First-principles data

Calculations on ZrFeNiAl (F-43m) with r²SCAN yield a largest spin moment within a sphere of 1.74 μB.
With r2SCAN+rVV10, we obtain for KNH$_{2}$ (P2$_{1}$/m) a calculated least direct gap of 2.74 eV.
With PBEsol, we obtain for K$_{2}$CdTe$_{2}$ (Ibam) a lowest optical phonon at the zone centre (negative if imaginary) of 44.36 cm⁻¹, a mean electronic relative permittivity of 5.037 and a long-wavelength refractive index (mean over directions) of 2.244.
Calculations on h-ZrRuP (P-62m) with r²SCAN yield a thermal expansion at 300 K (a) of 9.3 ppm/K, a thermal expansion at 300 K (b) of 9.3 ppm/K and a thermal expansion at 300 K (c) of 6.6 ppm/K.
With r²SCAN, we obtain for Hf6Sn2As (P-62m) a permittivity at 633 nm (ε1) of 4.3 and a permittivity at 633 nm (ε2) of 24.
With LDA, we obtain for a two-dimensional (2D) nanosheet of PtO$_{2}$ an electron affinity of 5.46 eV.
With r2SCAN shifted to the HSE06 gap, we obtain for NaAm$_{3}$Ti$_{2}$Sb$_{2}$O$_{14}$ (C2/m) a refractive index at long wavelengths of 2.19, an electronic permittivity of 4.79, a refractive index at 589 nm of 2.38, a birefringence at long wavelengths of 0.169, a birefringence at 589 nm of 0.316 and an onset of direct absorption at 1 per μm of 2.34 eV.
With LDA, we obtain for a (001) film of CaRuO3 (about 8 Å thick, with Se for the outermost O) a density of states within about 0.2 eV of the Fermi level of 0.725 states/eV per atom, a spin polarisation near the Fermi level of 0.68 % and a largest spin moment on one atom of 0.253 μB.
Calculations on LaMgZn$_{2}$Ga$_{2}$ (P-3m1) with r²SCAN yield a resistivity times mean free path along worst axis of 17.4 ×10⁻¹⁶ Ω m².
With r²SCAN, we obtain for Pt6CuZn3 (P21/m) a field gradient Vzz (Cu) of -0.36 ×10²¹ V/m², a quadrupole coupling size (Cu) of 1.92 MHz and a highest NQR line (Cu) of 0.963 MHz.
Calculations on MgAu$_{8}$ (I4/mmm) with r²SCAN yield a colour CIELAB (L*) of 85, a colour CIELAB (a*) of 10, a colour CIELAB (b*) of 24 and a colour CIELAB (C*) of 26.
With HSE06, we obtain for a H interstitial defect next to a Ge-on-Ga substitution in beta-Ga$_{2}$O$_{3}$ (C2/m) a binding energy (positive if they attract) (Fermi level at the host's own trapped hole's level) of -0.36 eV, a binding energy (positive if they attract) (Fermi level at mid-gap) of -0.36 eV, a binding energy (positive if they attract) (Fermi level at the conduction band's bottom) of 0.49 eV and a binding energy (positive if they attract) (between neutral defects) of 0.49 eV.
With r²SCAN, we obtain for Ni4IrPt4 (I4/mmm) an interband ε2 (3 eV) of 12 and an interband ε2 (5 eV) of 5.4.
Calculations on NdB6 (Pm-3m) with r²SCAN (remark: metallic, and in good metals electrons carry most of the heat) yield a bulk over shear modulus of 1.53, a longitudinal sound speed of 8.30 km/s, a transverse sound speed of 4.91 km/s, a mean sound speed of 5.43 km/s, a Debye temperature of 750 K and a minimum lattice thermal conductivity of 2.2 W/(m K). As measured, it has a Debye temperature of 650 K (diffraction, x-ray).
Calculations on TiSbS$_{2}$ (R-3m) with r²SCAN yield a resistivity times mean free path along worst axis of 17.5 ×10⁻¹⁶ Ω m².
Calculations on EuZr$_{4}$(PO$_{4}$)$_{6}$ (R-3) with r²SCAN yield an electrons per atom (filled shells, P 3p) of 1.0, a band centre from the valence band top (filled shells, P 3p) of -8.96 eV, an electrons per atom (filled shells, O 2p) of 4.9 and a band centre from the valence band top (filled shells, O 2p) of -6.56 eV.
With r²SCAN, we obtain for Ba$_{2}$NiSi$_{3}$ (P-62m) a shear modulus of 31.9 GPa, a Young's modulus of 79.7 GPa, a Poisson ratio of 0.25, a density of 4.73 g/cm³, a hydrostatic bulk modulus of 52.5 GPa and a universal anisotropy index of 0.42.
Calculations on ScTiC$_{2}$ (P6$_{3}$/mmc) with r²SCAN yield a colour CIELAB (L*) of 70, a colour CIELAB (a*) of -2, a colour CIELAB (b*) of 10 and a colour CIELAB (C*) of 10.
Calculations on TiSSe (P3m1) with MS-B86bl yield a density of states within about 0.4 eV of the Fermi level of 0.368 states/eV per atom.
With r2SCAN with HSE06 band edges, we obtain for antisite Li on the Mg sublattice in Li$_{2}$MgSi (P-43m) (crystallographic site 3c, frac. coords. [0, 0.5, 0.5]) a transition level above valence band (0/-1) of 0.01 eV and a transition level below conduction band (0/-1) of 0.49 eV.
With r2SCAN+U, we obtain for CaMnO3 (Imma) an energy above hull of 22 meV/atom and a density of 4.61 g/cm³.
Calculations on B on C's site next to Ga on Si's site in 4H-SiC (P63mc) with HSE06 yield a transition level above valence band (0/-1) of 1.03 eV, a transition level below conduction band (0/-1) of 2.11 eV, a transition level above valence band (-1/-2) of 1.87 eV and a transition level below conduction band (-1/-2) of 1.27 eV.
Calculations on C$_{18}$H$_{14}$FN$_{3}$O$_{2}$S$_{2}$ (P-1) with r2SCAN+rVV10 yield a volume of 10.1 Å³/atom.
With LDA, we obtain for a neutral H interstitial defect in InAlO$_{3}$ (R3) (relative to the pure elements, supercell of 40 atoms) (remark: doubtful: it includes the strain energy of another functional's geometry) a defect formation energy of 0.68 eV.
With r²SCAN, we obtain for SrAg$_{4}$As$_{2}$ (P4$_{2}$/mnm) a colour CIELAB (L*) of 76, a colour CIELAB (a*) of -6, a colour CIELAB (b*) of 4 and a colour CIELAB (C*) of 7.
Calculations on RbErZnTe$_{3}$ (Cmcm) with r2SCAN+rVV10 yield a hole mass (along a) of 0.18 m_e, a hole mass (along c) of 1.3 m_e and a hole mass (along b) of 2.0 m_e.
Calculations on the (110) surface of TaFeCoGa (F-43m) (ending in TaFeCoGa over TaFeCoGa) with r²SCAN yield a surface energy of 2.33 J/m2.
Calculations on Ta$_{2}$Ru$_{3}$Sn$_{2}$ (R3m) with r2SCAN+SOC (remark: The undoped crystal's own electrons and holes change the coefficient by 10 μV/K or more up to 10¹⁹ per cm³ at 600 K and up to 10¹⁹ at 900 K, and the second set's often at heavier doping and lower temperature too. Those values hang on the gap, and on giving electrons and holes the same relaxation time. HSE06 gives these bands a gap of 0.84 eV) yield a undoped Seebeck coefficient (300 K) of -313 μV/K, a undoped Seebeck coefficient (600 K) of -127 μV/K and a undoped Seebeck coefficient (900 K) of -16 μV/K.
Calculations on K$_{4}$Ho$_{3}$BiTe$_{8}$ (R-3m) with r2SCAN+rVV10 yield a distance to the next valence band of 0.00 eV.
With PBEsol, we obtain for Pb2Hg3SnS6 (P3m1) (on the lattice of Pb2Cd3SnS6) a calculated band gap of 0.00 eV.
With r2SCAN+rVV10, we obtain for SrSn$_{3}$S$_{4}$ (Pm) a bulk modulus of 42 GPa.
Calculations on an Ir-on-In substitution in rocksalt InAs (Fm-3m) (substituted fraction x = 1/16) with PBEsol yield a density of states within about 0.4 eV of the Fermi level of 0.490 states/eV per atom.